Calculated properties

YAgAl2 (space group Cmcm, orthorhombic); r²SCAN; imaginary part of the interband dielectric function averaged over 800–2500 nm: 27.6; mean absorption cross section per unit volume of a small sphere in water at wavelengths from 700 to 1350 nm: 4.7 μm² per μm³; mean absorption cross section per unit volume of a small sphere in water at wavelengths from 400 to 700 nm: 13.0 μm² per μm³